compound & space group & system & functional & remark & result \\
\hline
bismuth telluroiodide & No. 156 & p-type transport & r2SCAN + spin-orbit coupling & The undoped crystal's own electrons and holes change the coefficient by 10 μV/K or more up to 10¹⁹ per cm³ at 600 K and up to 10¹⁹ at 900 K, and the second set's often at heavier doping and lower temperature too. Those values, of which some even have their sign reversed, hang on the gap, and on giving electrons and holes the same relaxation time. r2SCAN usually makes a gap too narrow. HSE06 gives these bands a gap of 0.44 eV & Seebeck coefficient at 600 K and a carrier concentration of 1e+18 cm⁻³ 128 μV K⁻¹; Seebeck coefficient at 600 K and a carrier concentration of 1e+19 cm⁻³ 326 μV K⁻¹; Seebeck coefficient at 600 K and a carrier concentration of 1e+20 cm⁻³ 180 μV K⁻¹; Seebeck coefficient at 600 K and a carrier concentration of 1e+21 cm⁻³ 80 μV K⁻¹ \\
Sb2S3 & R-3m & electrons & r2SCAN + spin-orbit coupling & The undoped crystal's own electrons and holes change the coefficient by 10 μV/K or more up to 10¹⁸ per cm³ at 600 K and up to 10¹⁹ at 900 K, and the second set's often at heavier doping and lower temperature too. Those values hang on the gap, and on giving electrons and holes the same relaxation time. r2SCAN usually makes a gap too narrow. HSE06 gives these bands a gap of 0.70 eV & Seebeck coefficient at 600 K and a carrier concentration of 1e+18 cm⁻³ -374 μV K⁻¹; Seebeck coefficient at 600 K and a carrier concentration of 1e+19 cm⁻³ -270 μV K⁻¹; Seebeck coefficient at 600 K and a carrier concentration of 1e+20 cm⁻³ -106 μV K⁻¹ \\
Ga2 P4 Sr3 & No. 58 & p-type transport & r2SCAN + spin-orbit coupling & The undoped crystal's own electrons and holes change the coefficient by 10 μV/K or more up to 10¹⁹ per cm³ at 900 K, and the second set's often at heavier doping and lower temperature too. Those values hang on the gap, and on giving electrons and holes the same relaxation time. r2SCAN usually makes a gap too narrow. HSE06 gives these bands a gap of 1.20 eV & Seebeck coefficient at 600 K and a carrier concentration of 1e+18 cm⁻³ 564 μV K⁻¹; Seebeck coefficient at 600 K and a carrier concentration of 1e+19 cm⁻³ 369 μV K⁻¹; Seebeck coefficient at 600 K and a carrier concentration of 1e+20 cm⁻³ 181 μV K⁻¹; Seebeck coefficient at 600 K and a carrier concentration of 1e+21 cm⁻³ 48 μV K⁻¹ \\
C4H14CdCl4N2 & No. 14 & p-type transport & r2SCAN + spin-orbit coupling & - & Seebeck coefficient at 600 K and a carrier concentration of 1e+18 cm⁻³ 759 μV K⁻¹; Seebeck coefficient at 600 K and a carrier concentration of 1e+19 cm⁻³ 561 μV K⁻¹; Seebeck coefficient at 600 K and a carrier concentration of 1e+20 cm⁻³ 362 μV K⁻¹; Seebeck coefficient at 600 K and a carrier concentration of 1e+21 cm⁻³ 158 μV K⁻¹ \\
Ge3 S1 Se2 & No. 12 & electrons in the conduction band & r2SCAN + spin-orbit coupling & The undoped crystal's own electrons and holes change the coefficient by 10 μV/K or more up to 10¹⁹ per cm³ at 300 K, up to 10¹⁹ at 600 K and up to 10²⁰ at 900 K, and the second set's often at heavier doping and lower temperature too. Those values, of which some even have their sign reversed, hang on the overlap, and on giving electrons and holes the same relaxation time. r2SCAN can close a real gap. HSE06 gives these bands a gap of 0.15 eV & Seebeck coefficient at 600 K and a carrier concentration of 1e+18 cm⁻³ 35 μV K⁻¹; Seebeck coefficient at 600 K and a carrier concentration of 1e+19 cm⁻³ -95 μV K⁻¹; Seebeck coefficient at 600 K and a carrier concentration of 1e+20 cm⁻³ -177 μV K⁻¹; Seebeck coefficient at 600 K and a carrier concentration of 1e+21 cm⁻³ -85 μV K⁻¹ \\
Ca3 S1 Te2 & No. 164 & p-type transport & r2SCAN + spin-orbit coupling & - & Seebeck coefficient at 600 K and a carrier concentration of 1e+18 cm⁻³ 490 μV K⁻¹; Seebeck coefficient at 600 K and a carrier concentration of 1e+19 cm⁻³ 296 μV K⁻¹; Seebeck coefficient at 600 K and a carrier concentration of 1e+20 cm⁻³ 130 μV K⁻¹; Seebeck coefficient at 600 K and a carrier concentration of 1e+21 cm⁻³ 49 μV K⁻¹ \\
chalcopyrite magnesium silicon nitride & No. 122 & p-type transport & HSE06 + spin-orbit coupling & - & Seebeck coefficient at 600 K and a carrier concentration of 1e+18 cm⁻³ 809 μV K⁻¹; Seebeck coefficient at 600 K and a carrier concentration of 1e+19 cm⁻³ 611 μV K⁻¹; Seebeck coefficient at 600 K and a carrier concentration of 1e+20 cm⁻³ 414 μV K⁻¹; Seebeck coefficient at 600 K and a carrier concentration of 1e+21 cm⁻³ 228 μV K⁻¹ \\
Hg4 S1 Te3 & No. 115 & electrons in the conduction band & HSE06 + spin-orbit coupling & - & Seebeck coefficient at 600 K and a carrier concentration of 1e+18 cm⁻³ -77 μV K⁻¹; Seebeck coefficient at 600 K and a carrier concentration of 1e+19 cm⁻³ -92 μV K⁻¹ \\
Mo3 Sc2 Si4 & No. 62 & p-type transport & r2SCAN + spin-orbit coupling & The undoped crystal's own electrons and holes change the coefficient by 10 μV/K or more up to 10²¹ per cm³ at 300 K, up to 10²¹ at 600 K and up to 10²¹ at 900 K, and the second set's often at heavier doping and lower temperature too. Those values, of which some even have their sign reversed, hang on the overlap, and on giving electrons and holes the same relaxation time. HSE06 gives these bands no gap & Seebeck coefficient at 600 K and a carrier concentration of 1e+18 cm⁻³ -4 μV K⁻¹; Seebeck coefficient at 600 K and a carrier concentration of 1e+19 cm⁻³ -4 μV K⁻¹; Seebeck coefficient at 600 K and a carrier concentration of 1e+20 cm⁻³ 2 μV K⁻¹; Seebeck coefficient at 600 K and a carrier concentration of 1e+21 cm⁻³ 44 μV K⁻¹ \\
BaSrO2 & P4/mmm & holes & r2SCAN + spin-orbit coupling & - & Seebeck coefficient at 600 K and a carrier concentration of 1e+18 cm⁻³ 692 μV K⁻¹; Seebeck coefficient at 600 K and a carrier concentration of 1e+19 cm⁻³ 495 μV K⁻¹; Seebeck coefficient at 600 K and a carrier concentration of 1e+20 cm⁻³ 302 μV K⁻¹; Seebeck coefficient at 600 K and a carrier concentration of 1e+21 cm⁻³ 143 μV K⁻¹ \\
Cu2 S4 Ti1 Zn1 & No. 121 & p-type transport & r2SCAN + spin-orbit coupling & The undoped crystal's own electrons and holes change the coefficient by 10 μV/K or more up to 10¹⁸ per cm³ at 600 K and up to 10¹⁹ at 900 K, and the second set's often at heavier doping and lower temperature too. Those values, of which some even have their sign reversed, hang on the gap, and on giving electrons and holes the same relaxation time. r2SCAN usually makes a gap too narrow. HSE06 gives these bands a gap of 1.64 eV & Seebeck coefficient at 600 K and a carrier concentration of 1e+18 cm⁻³ 653 μV K⁻¹; Seebeck coefficient at 600 K and a carrier concentration of 1e+19 cm⁻³ 586 μV K⁻¹; Seebeck coefficient at 600 K and a carrier concentration of 1e+20 cm⁻³ 390 μV K⁻¹; Seebeck coefficient at 600 K and a carrier concentration of 1e+21 cm⁻³ 200 μV K⁻¹ \\
PbSe & Cmcm & electrons & HSE06 + spin-orbit coupling & - & Seebeck coefficient at 600 K and a carrier concentration of 1e+18 cm⁻³ -570 μV K⁻¹; Seebeck coefficient at 600 K and a carrier concentration of 1e+19 cm⁻³ -376 μV K⁻¹; Seebeck coefficient at 600 K and a carrier concentration of 1e+20 cm⁻³ -204 μV K⁻¹; Seebeck coefficient at 600 K and a carrier concentration of 1e+21 cm⁻³ -81 μV K⁻¹ \\
NaCl-type scandium phosphide & - & p-type transport & HSE06 + spin-orbit coupling & - & Seebeck coefficient at 600 K and a carrier concentration of 1e+18 cm⁻³ -9 μV K⁻¹; Seebeck coefficient at 600 K and a carrier concentration of 1e+19 cm⁻³ -9 μV K⁻¹; Seebeck coefficient at 600 K and a carrier concentration of 1e+20 cm⁻³ -8 μV K⁻¹; Seebeck coefficient at 600 K and a carrier concentration of 1e+21 cm⁻³ 4 μV K⁻¹ \\
trigonal GST & - & electrons in the conduction band & r2SCAN + spin-orbit coupling & The undoped crystal's own electrons and holes change the coefficient by 10 μV/K or more up to 10¹⁸ per cm³ at 300 K, up to 10¹⁹ at 600 K and up to 10²⁰ at 900 K, and the second set's often at heavier doping and lower temperature too. Those values, of which some even have their sign reversed, hang on the gap, and on giving electrons and holes the same relaxation time. r2SCAN usually makes a gap too narrow. HSE06 gives these bands a gap of 0.25 eV & Seebeck coefficient at 600 K and a carrier concentration of 1e+21 cm⁻³ -96 μV K⁻¹ \\
titanium disulfide & No. 166 & p-type transport & r2SCAN + spin-orbit coupling & The undoped crystal's own electrons and holes change the coefficient by 10 μV/K or more up to 10¹⁹ per cm³ at 300 K, up to 10²⁰ at 600 K and up to 10²⁰ at 900 K, and the second set's often at heavier doping and lower temperature too. Those values hang on the gap, and on giving electrons and holes the same relaxation time. r2SCAN usually makes a gap too narrow. HSE06 gives these bands a gap of 0.61 eV & Seebeck coefficient at 600 K and a carrier concentration of 1e+18 cm⁻³ 89 μV K⁻¹; Seebeck coefficient at 600 K and a carrier concentration of 1e+19 cm⁻³ 124 μV K⁻¹; Seebeck coefficient at 600 K and a carrier concentration of 1e+20 cm⁻³ 162 μV K⁻¹; Seebeck coefficient at 600 K and a carrier concentration of 1e+21 cm⁻³ 64 μV K⁻¹ \\
Cd1 O3 Pb1 & No. 62 & electrons in the conduction band & HSE06 + spin-orbit coupling & - & Seebeck coefficient at 600 K and a carrier concentration of 1e+18 cm⁻³ -342 μV K⁻¹; Seebeck coefficient at 600 K and a carrier concentration of 1e+19 cm⁻³ -161 μV K⁻¹; Seebeck coefficient at 600 K and a carrier concentration of 1e+20 cm⁻³ -50 μV K⁻¹ \\
YAgO2 & P63/mmc & electrons & r2SCAN + spin-orbit coupling & - & Seebeck coefficient at 600 K and a carrier concentration of 1e+18 cm⁻³ -537 μV K⁻¹; Seebeck coefficient at 600 K and a carrier concentration of 1e+19 cm⁻³ -341 μV K⁻¹; Seebeck coefficient at 600 K and a carrier concentration of 1e+20 cm⁻³ -158 μV K⁻¹ \\
Ag(XeF2)2(PF6) & I4/mcm & holes & HSE06 + spin-orbit coupling & - & Seebeck coefficient at 600 K and a carrier concentration of 1e+18 cm⁻³ 679 μV K⁻¹; Seebeck coefficient at 600 K and a carrier concentration of 1e+19 cm⁻³ 480 μV K⁻¹; Seebeck coefficient at 600 K and a carrier concentration of 1e+20 cm⁻³ 282 μV K⁻¹; Seebeck coefficient at 600 K and a carrier concentration of 1e+21 cm⁻³ 94 μV K⁻¹ \\
Ga2 Mg1 S2 Se2 & No. 166 & electrons in the conduction band & HSE06 + spin-orbit coupling & - & Seebeck coefficient at 600 K and a carrier concentration of 1e+18 cm⁻³ -370 μV K⁻¹; Seebeck coefficient at 600 K and a carrier concentration of 1e+19 cm⁻³ -185 μV K⁻¹; Seebeck coefficient at 600 K and a carrier concentration of 1e+20 cm⁻³ -74 μV K⁻¹ \\
HfZrTiNi2Pd2As4 & Pm & holes & HSE06 + spin-orbit coupling & - & Seebeck coefficient at 600 K and a carrier concentration of 1e+18 cm⁻³ -3 μV K⁻¹; Seebeck coefficient at 600 K and a carrier concentration of 1e+19 cm⁻³ -2 μV K⁻¹; Seebeck coefficient at 600 K and a carrier concentration of 1e+20 cm⁻³ 9 μV K⁻¹; Seebeck coefficient at 600 K and a carrier concentration of 1e+21 cm⁻³ 45 μV K⁻¹ \\
calcium ferrite-type CaAl2O4 & - & electrons in the conduction band & r2SCAN + spin-orbit coupling & - & Seebeck coefficient at 600 K and a carrier concentration of 1e+18 cm⁻³ -600 μV K⁻¹; Seebeck coefficient at 600 K and a carrier concentration of 1e+19 cm⁻³ -402 μV K⁻¹; Seebeck coefficient at 600 K and a carrier concentration of 1e+20 cm⁻³ -213 μV K⁻¹; Seebeck coefficient at 600 K and a carrier concentration of 1e+21 cm⁻³ -73 μV K⁻¹ \\
F1 Nb1 O7 Ta2 & No. 65 & p-type transport & HSE06 + spin-orbit coupling & - & Seebeck coefficient at 600 K and a carrier concentration of 1e+18 cm⁻³ 750 μV K⁻¹; Seebeck coefficient at 600 K and a carrier concentration of 1e+19 cm⁻³ 552 μV K⁻¹; Seebeck coefficient at 600 K and a carrier concentration of 1e+20 cm⁻³ 354 μV K⁻¹; Seebeck coefficient at 600 K and a carrier concentration of 1e+21 cm⁻³ 163 μV K⁻¹ \\
Ca1 Lu2 O4 & No. 227 & p-type transport & r2SCAN + spin-orbit coupling & The holes are so heavy that they may hop rather than move in bands, which the calculation assumes & Seebeck coefficient at 600 K and a carrier concentration of 1e+18 cm⁻³ 826 μV K⁻¹; Seebeck coefficient at 600 K and a carrier concentration of 1e+19 cm⁻³ 628 μV K⁻¹; Seebeck coefficient at 600 K and a carrier concentration of 1e+20 cm⁻³ 430 μV K⁻¹; Seebeck coefficient at 600 K and a carrier concentration of 1e+21 cm⁻³ 238 μV K⁻¹ \\
CdSe & Fm-3m & holes & HSE06 + spin-orbit coupling & - & Seebeck coefficient at 600 K and a carrier concentration of 1e+18 cm⁻³ -24 μV K⁻¹; Seebeck coefficient at 600 K and a carrier concentration of 1e+19 cm⁻³ 216 μV K⁻¹; Seebeck coefficient at 600 K and a carrier concentration of 1e+20 cm⁻³ 366 μV K⁻¹; Seebeck coefficient at 600 K and a carrier concentration of 1e+21 cm⁻³ 183 μV K⁻¹ \\
beta-calcium nitride & - & p-type transport & r2SCAN + spin-orbit coupling & The undoped crystal's own electrons and holes change the coefficient by 10 μV/K or more up to 10¹⁸ per cm³ at 900 K, and the second set's often at heavier doping and lower temperature too. Those values hang on the gap, and on giving electrons and holes the same relaxation time. r2SCAN usually makes a gap too narrow. HSE06 gives these bands a gap of 1.72 eV & Seebeck coefficient at 600 K and a carrier concentration of 1e+18 cm⁻³ 817 μV K⁻¹; Seebeck coefficient at 600 K and a carrier concentration of 1e+19 cm⁻³ 619 μV K⁻¹; Seebeck coefficient at 600 K and a carrier concentration of 1e+20 cm⁻³ 420 μV K⁻¹; Seebeck coefficient at 600 K and a carrier concentration of 1e+21 cm⁻³ 224 μV K⁻¹ \\
lithium rubidium sulfate & No. 14 & p-type transport & HSE06 + spin-orbit coupling & The holes are so heavy that they may hop rather than move in bands, which the calculation assumes & Seebeck coefficient at 600 K and a carrier concentration of 1e+18 cm⁻³ 830 μV K⁻¹; Seebeck coefficient at 600 K and a carrier concentration of 1e+19 cm⁻³ 631 μV K⁻¹; Seebeck coefficient at 600 K and a carrier concentration of 1e+20 cm⁻³ 433 μV K⁻¹; Seebeck coefficient at 600 K and a carrier concentration of 1e+21 cm⁻³ 236 μV K⁻¹ \\
m-lithium zirconate & - & p-type transport & HSE06 + spin-orbit coupling & - & Seebeck coefficient at 600 K and a carrier concentration of 1e+18 cm⁻³ 805 μV K⁻¹; Seebeck coefficient at 600 K and a carrier concentration of 1e+19 cm⁻³ 607 μV K⁻¹; Seebeck coefficient at 600 K and a carrier concentration of 1e+20 cm⁻³ 411 μV K⁻¹; Seebeck coefficient at 600 K and a carrier concentration of 1e+21 cm⁻³ 231 μV K⁻¹ \\
O6 Ti1 Zr2 & No. 136 & electrons in the conduction band & r2SCAN + spin-orbit coupling & - & Seebeck coefficient at 600 K and a carrier concentration of 1e+18 cm⁻³ -823 μV K⁻¹; Seebeck coefficient at 600 K and a carrier concentration of 1e+19 cm⁻³ -625 μV K⁻¹; Seebeck coefficient at 600 K and a carrier concentration of 1e+20 cm⁻³ -426 μV K⁻¹; Seebeck coefficient at 600 K and a carrier concentration of 1e+21 cm⁻³ -229 μV K⁻¹ \\
Ga1 S5 Sc1 Sr2 & No. 36 & p-type transport & r2SCAN + spin-orbit coupling & - & Seebeck coefficient at 600 K and a carrier concentration of 1e+18 cm⁻³ 686 μV K⁻¹; Seebeck coefficient at 600 K and a carrier concentration of 1e+19 cm⁻³ 488 μV K⁻¹; Seebeck coefficient at 600 K and a carrier concentration of 1e+20 cm⁻³ 295 μV K⁻¹; Seebeck coefficient at 600 K and a carrier concentration of 1e+21 cm⁻³ 127 μV K⁻¹ \\
Mg1 O6 Pt1 Y2 & No. 14 & electrons in the conduction band & r2SCAN + spin-orbit coupling & - & Seebeck coefficient at 600 K and a carrier concentration of 1e+18 cm⁻³ -771 μV K⁻¹; Seebeck coefficient at 600 K and a carrier concentration of 1e+19 cm⁻³ -573 μV K⁻¹; Seebeck coefficient at 600 K and a carrier concentration of 1e+20 cm⁻³ -375 μV K⁻¹; Seebeck coefficient at 600 K and a carrier concentration of 1e+21 cm⁻³ -183 μV K⁻¹ \\
Ba3 O12 Sr1 Ti4 & No. 107 & p-type transport & HSE06 + spin-orbit coupling & - & Seebeck coefficient at 600 K and a carrier concentration of 1e+18 cm⁻³ 711 μV K⁻¹; Seebeck coefficient at 600 K and a carrier concentration of 1e+19 cm⁻³ 513 μV K⁻¹; Seebeck coefficient at 600 K and a carrier concentration of 1e+20 cm⁻³ 316 μV K⁻¹; Seebeck coefficient at 600 K and a carrier concentration of 1e+21 cm⁻³ 131 μV K⁻¹ \\
Zn3Al2Te6 & R3 & electrons & HSE06 + spin-orbit coupling & - & Seebeck coefficient at 600 K and a carrier concentration of 1e+18 cm⁻³ -710 μV K⁻¹; Seebeck coefficient at 600 K and a carrier concentration of 1e+19 cm⁻³ -512 μV K⁻¹; Seebeck coefficient at 600 K and a carrier concentration of 1e+20 cm⁻³ -314 μV K⁻¹; Seebeck coefficient at 600 K and a carrier concentration of 1e+21 cm⁻³ -122 μV K⁻¹ \\